a-Zr0.73Hf0.27O0.819N0.787
functional: r²SCAN
remark: a learned potential made the glass
static dielectric constant: 28.731

W2P3 [C2/m]
functional: r²SCAN
interband ε_2 at 0.5 eV: 36
interband ε_2 at 0.75 eV: 33
interband ε_2 at 1 eV: 20
interband ε_2 at 1.25 eV: 17
interband ε_2 at 1.5 eV: 21
interband ε_2 at 2 eV: 16

ordered SnTe0.5S1.5 [C2/m]
functional: r²SCAN+rVV10 shifted to the HSE06 gap
calculated absorption onset relative to the band gap: 0.26 eV
direct absorption onset at α = 10 μm⁻¹: 2.24 eV
coefficient of direct absorption for 589 nm light: 7.8 per μm
theoretical maximum power conversion efficiency of a 0.5 μm thick solar cell from direct absorption: 24.6 %

La3CoGa3Si2 [P-62m]
functional: r²SCAN
d ln M/d ln V: 2.85
bulk modulus: 71.6 GPa

SrCaNi2 [Amm2]
functional: r²SCAN
average QTAIM charge of Sr: 1.21 e
average QTAIM charge of Ca: 1.26 e
average QTAIM charge of Ni: -1.23 e

C10H10F6N2O4 [P2_1/c]
functional: r²SCAN+rVV10
electron effective mass along a: 3.0 m0
electron effective mass along b: 13 m0
effective mass of electrons along the ab-plane normal: 18 m0

Tl3SbS4 [P-1]
functional: r²SCAN+rVV10
compression modulus: 23 GPa

InAl5P6 [C222], ε_biax = -0.75% in the (001) plane
functional: LDA
calculated smallest direct gap: 1.589 eV

CaSb2F12 [C2]
functional: HSEsol
calculated energy band gap: 7.21 eV

ordered Hf0.75Ti0.25O2 [I-42m], F_O defect, Wyckoff 8i, x = 0.21, y = 0.21, z = 0.16, growth conditions giving the defect its lowest formation energy
functional: r²SCAN with HSE06 band edges
remark: further charges may be stable
E_f(q = +1, E_F = E_VBM): -3.52 eV

rock-salt NbC [Fm-3m], at 600 K
functional: r²SCAN
100 × F_cubic/F_harmonic at classical thermal displacements: 18
% of heat-carrying phonon scattering from 4ph processes: 69
percent of lattice heat conduction due to interband phonon tunneling: 0.00

CsCr(NH3)6(ClO4)2Cl2 [R-3]
functional: r²SCAN+U+rVV10
shear modulus: 8.0 GPa
E-modulus: 21.5 GPa
transverse contraction ratio: 0.34
mass density: 2.26 g/cm^3
bulk modulus: 21.8 GPa
A_U: 1.5

SrCu2GeS4 [Pmn2_1]
functional: r²SCAN
remark: elastically unstable
C44: -7.1 GPa
C55: 21.9 GPa
C66: 17.0 GPa

FeV3O8 [C2]
functional: r²SCAN+U
Bader volume averaged over Fe sites: 10.2 Å^3
Bader volume averaged over V sites: 8.4 Å^3
Bader volume averaged over O sites: 19.3 Å^3

amorphous 59.9HfO$_{2}$-27.1SiO$_{2}$-13Al$_{2}$O$_{3}$ (mol%)
functional: r²SCAN+rVV10
remark: a learned potential made the glass; this method failed its lab check; its conductivities tend to be low
600 K thermal conductivity by the Allen-Feldman (AF) method: 0.885 W/(m K)

scheelite SrWO4 [I41/a]
functional: LAK
lattice parameter along the a axis: 5.457 angstrom
cell length c: 12.033 angstrom
measured: a = 5.4, c = 11.91 Å (scheelite type)